Simulation summary

Within r2SCAN, Pt9Zn2Sb [P4/mmm] is found to have a cell volume V of 184.3 Å³ and a number of formula units Z of 1. Within PBEsol, orthorhombic gadolinium aluminate is found to have a volume of the unit cell (Z = 4) of 206.2 Å³. Within rVV10, ScBi2Se4 [R-3m] is found to have a unit-cell volume (hexagonal axes, 21 atoms) of 578.5 Å³. Sn$_3$SiGe$_2$O$_{12}$ [P2, monoclinic] was studied in rigid-ion Morse (force field), where its cell volume V equals 333.6 Å³, its number of formula units Z equals 1 and its volume per atom equals 18.53 Å³. Pt$_2$IrNiSi$_4$ [Pm, monoclinic] was studied in PBE, where its cell volume V equals 115.2 Å³ and its number of atoms in the cell equals 8. Within r2SCAN+D3(BJ), BaCu$_2$Bi$_4$ [Cmmm, orthorhombic] is found to have a unit cell volume of 391.2 Å³, a number of atoms in the cell of 14 and a volume per atom of 27.95 Å³. Within PBEsol, MgTe$_3$ [P$\bar{4}$2$_1$m, tetragonal] (remark: doubtful) is found to have a unit cell volume (8 atoms) of 262.2 Å³. Pb$_3$Sn$_2$MgS$_6$ [C2/m, monoclinic] was studied in HSE06, where its volume of the unit cell (24 atoms) equals 593.2 Å³. Within LDA, wurtzite indium antimonide [P6$_3$mc, hexagonal] is found to have a unit cell volume of 133.0 Å³ and a number of formula units Z of 2. B2 LuAu [Pm$\bar{3}$m, cubic] was studied in r2SCAN, where its conventional cell volume equals 43.00 Å³ and its number of formula units Z equals 1. TaTi$_5$In$_2$ [I4/mmm, tetragonal] was studied in HSE06, where its conventional cell volume equals 289.7 Å³ and its number of formula units Z equals 2. Within PBEsol, Ta$_3$NbPt [Cm, monoclinic] is found to have a cell volume (10 atoms) of 169.2 Å³. V11ReSi4 [I-42m] was studied in r2SCAN, where its conventional cell volume (32 atoms) equals 410.2 Å³ and its volume per atom equals 12.82 Å³. Within r2SCAN+D4, ordered Ga$_{0.5}$Al$_{0.5}$P [Pmn2$_1$, orthorhombic] is found to have a cell volume (8 atoms) of 161.7 Å³. Zn$_3$(IO$_6$)(IO$_3$) [R3, rhombohedral] was studied in r2SCAN, where its volume of the unit cell (hexagonal axes) equals 1061 Å³, its number of atoms in the cell equals 84 and its volume per atom equals 12.63 Å³. Within PET-OMAD-S (machine-learned potential), AgRbBi2S4 [C2] is found to have a volume of the conventional unit cell (16 atoms) of 461.2 Å³. Within r2SCAN, Y$_6$SnAs$_3$S$_2$ [C2/m, monoclinic] is found to have a conventional cell volume (Z = 2) of 588.5 Å³ and a volume per atom of 24.52 Å³. Within r2SCAN, BaCu$_2$SiS$_4$ [I222, orthorhombic] is found to have a unit cell volume (16 atoms) of 357.8 Å³. Within WC, AlB2-type magnesium diboride is found to have a unit cell volume of 28.47 Å³ and a number of formula units Z of 1. SrAuSi$_3$ [I4mm, tetragonal] was studied in r2SCAN+D4, where its unit-cell volume (Z = 2) equals 192.0 Å³. U$_2$Hf [P6/mmm, hexagonal] was studied in r2SCAN, where its cell volume V equals 62.67 Å³ and its number of atoms in the cell equals 3. SnGe$_4$S$_5$ [I4/mmm, tetragonal] was studied in MACE-MPA-0 (machine-learned potential), where its cell volume V equals 432.7 Å³ and its number of formula units Z equals 2. EuIrCuZn [R3m] was studied in PBEsol+U, where its cell volume (hexagonal axes, 12 atoms) equals 241.0 Å³. Within r2SCAN, ordered Sc$_2$Te$_{0.5}$Se$_{0.5}$ [P2$_1$/m, monoclinic] is found to have a unit cell volume of 266.4 Å³, a number of atoms in the cell of 12 and a volume per atom of 22.20 Å³.